DFT results

| Crystal | Space group | Theory | Volume of the conventional unit cell (16 atoms) [Å³] |
|---|---|---|---|
| NiAl7 | Cmmm | EAM (force field) | 255.5 |